Task: estimate the r2SCAN result for Ba5Rh (Pmma).
Answer: electronic DOS at the Fermi energy 0.77 per eV per atom

Task: estimate the r2SCAN result for the protactinium ruthenium boride PaRuB4 (Cmmm, No. 65).
Answer: electronic DOS at the Fermi energy 0.40 per eV per atom

Task: estimate the r2SCAN result for Au8In2Sb (P-1).
Answer: electronic DOS at the Fermi energy 0.30 per eV per atom

Q: What does r2SCAN give for HfPd2Zn intermetallic (Fm-3m, No. 225)?
A: The electronic DOS at the Fermi energy is 0.49 per eV per atom.

Task: estimate the r2SCAN result for ZrTiSbAs (P63mc).
Answer: electronic DOS at the Fermi energy 0.34 per eV per atom

Q: What does r2SCAN give for the barium zinc silicide Ba4Zn2Si21 (Ama2, No. 40)?
A: The electronic DOS at the Fermi energy is 0.46 per eV per atom.

Task: estimate the r2SCAN result for TiRuRh2 (P4/mmm).
Answer: electronic DOS at the Fermi energy 1.10 per eV per atom

Task: estimate the r2SCAN+rVV10 result for La8Ir3Te4S (R-3m, No. 166).
Answer: electronic DOS at the Fermi energy 0.75 per eV per atom